Compound	Symmetry	Method	Remark	Result
BaScCuTe₃	No. 63	r2SCAN	-	cell volume V (Z = 4) 710.2 Å³
Hf₄CN₃	No. 166	PBEsol	-	volume of the unit cell (hexagonal axes, 24 atoms) 277.4 Å³
Sr₂Sc₂O₅	No. 12	r2SCAN	-	cell volume (18 atoms) 265.3 Å³
Hf₃Pt	No. 223	r2SCAN	-	conventional cell volume (8 atoms) 154.8 Å³
Ta₃P₅	No. 63	HISS+SOC	-	unit cell volume (32 atoms) 588.3 Å³
PdPt3	Pm-3m	EAM (force field)	-	unit-cell volume (Z = 1) 59.64 Å³
CsRbPdCl4	Pmmm	WC	-	volume of the conventional unit cell (7 atoms) 238.8 Å³; volume per atom 34.11 Å³
Li₂Y₂CdTe₅	No. 160	HSE06	-	unit cell volume (hexagonal axes, Z = 3) 936.9 Å³
Hf₂ZrNi₄Ge₂Si₂	No. 71	r²SCAN+rVV10	-	unit cell volume (22 atoms) 312.3 Å³
CuAuBi3	P21/m	HSE06	-	unit cell volume (Z = 2) 256.2 Å³
CrPt₄Ga₂	No. 72	r2SCAN	-	conventional cell volume (28 atoms) 424.8 Å³; volume per atom 15.17 Å³
ZnGa₂S₄ (zinc thiogallate)	No. 111	PBEsol	-	cell volume V 141.3 Å³; number of atoms in the cell 7; volume per atom 20.18 Å³
Ca₄CdPb₂	No. 166	N12	-	unit-cell volume (hexagonal axes, 21 atoms) 664.7 Å³
PbTiO2Se	P4/mmm	SevenNet-0 (machine-learned potential)	-	cell volume (Z = 1) 81.89 Å³
fluorite titanium dioxide	No. 225	r2SCAN	-	cell volume V 110.8 Å³; number of atoms in the cell 12
YHfAs	P4/nmm	PET-MAD-S 1.6 (machine-learned potential)	-	volume of the conventional unit cell (Z = 2) 132.1 Å³; volume per atom 22.01 Å³
NaC₂N₂Br	No. 12	r2SCAN	-	cell volume V 217.1 Å³; number of formula units Z 2; volume per atom 18.09 Å³
WMoC	No. 14	PBEsol	-	unit cell volume 146.9 Å³; number of formula units Z 4
Ga₄SnSe₇	No. 7	revPBE+D3	D3 may have made this false	unit cell volume 619.7 Å³; number of atoms in the cell 24
GaAlSb₂	No. 115	PBE+D3(BJ)	-	unit-cell volume 117.0 Å³; number of formula units Z 1
MgTi₂Cr	No. 123	SevenNet-0 (machine-learned potential)	-	unit cell volume (Z = 1) 68.15 Å³
PdCoO₂ delafossite	-	HSE06	-	volume of the conventional unit cell (hexagonal axes) 121.8 Å³; number of atoms in the cell 12; volume per atom 10.15 Å³
NiAs-type rhodium monotelluride	-	PBE	-	unit cell volume (4 atoms) 81.40 Å³; volume per atom 20.35 Å³
NaO	Immm	vdW-DF-C09	-	unit cell volume (8 atoms) 106.3 Å³